Simulation summary

Compound, Symmetry, System, Functional, Lattice constant a [Å], Mean distance from the doped site to its 8 nearest neighbours [Å], Change in volume per atom [%]
AgLaMg2, "F-43m, no. 216", "yttrium substituting for lanthanum, site fraction 1/8", r2SCAN, 7.296, 3.080, -1.080